Simulation summary

Formula & Space group & System & Theory & Result \\
\hline
orthorhombic LaFe2GeC & Cmcm & - & DFT-r2SCAN & net moment 0.00 μB per atom \\
orthorhombic Zr4Ni3Pt intermetallic & Pmm2 & - & DFT-r2SCAN & energy of formation -0.63 eV per atom \\
Pd6AuZn & C2/m & - & DFT-r2SCAN & colour CIELAB (L*) 84; colour CIELAB (a*) 0.00; colour CIELAB (b*) 5; colour CIELAB (C*) 5 \\
triclinic ZnAl2Se3S(001) surface & P1 & terminated by half a layer of Al over 2 Se, from the bulk band edges & DFT-r2SCAN & surface electron affinity 3.61 eV \\